Compound & Symmetry & Case & Theory & Remark & Result \\
\hline
MgP$_2$O$_6$ & C2/c & Li$_{Mg}$, 4c (0.25, 0.25, 0) & r2SCAN with HSE06 band edges & further charges may be stable & (0/-1) defect level above the top of the valence band 2.05 eV; (0/-1) defect level below the bottom of the conduction band 5.69 eV \\
(010)-oriented IrF$_4$ surface & Fdd2 & 9.5 Å thick film & DFT-HSE06 & - & specific surface energy 0.7 J/m^2 \\
Ti(TeO$_3$)$_2$ & P2$_1$/c & - & DFT-r2SCAN & - & elastic stiffness C44 44.6 GPa; elastic stiffness C55 29.4 GPa; elastic stiffness C66 40.5 GPa; elastic stiffness C15 20.5 GPa; elastic stiffness C25 22.6 GPa; elastic stiffness C35 7.8 GPa \\
K$_3$TaSeTe$_3$ & R3m & uniaxial ε_[1$\bar{1}$00] = +2.4%, ε$_⊥$ = 0 & DFT-HSE06 & - & average nearest-neighbor distance ⟨d$_{NN}$⟩ 2.821 Å; shortest bond length from K to its first coordination sphere 3.307 Å; maximum first-shell bond length around potassium 3.683 Å \\
antifluorite Ca$_2$Si & - & - & DFT (LDA) & - & minimum optical phonon frequency ω$_{min}$ at the Γ point (imaginary modes negative) 194.1 cm⁻¹ \\
InPuSnBr$_6$ & P$\bar{3}$1c & - & r2SCAN+rVV10 & - & effective density of states for holes at room temperature 1.2e+19 cm⁻³; energy offset ΔE to the next same-spin valence band 0.08 eV; energy distance to the opposite-spin VBM 0.28 eV \\
cubic YPd$_3$ (100)/tetragonal calcium hydride iodide (001) interface & - & - & r2SCAN+rVV10 & this method failed a lab check: work of separation & W$_{sep}$ 0.72 J/m^2 \\
VMnCo$_4$Ga$_2$ & R$\bar{3}$m & - & DFT-r2SCAN & - & shear elastic modulus 102 GPa; Young modulus 260 GPa; Poisson's coefficient ν 0.27; density 8.53 g/cm3; incompressibility K 189 GPa; A$_U$ 0.90 \\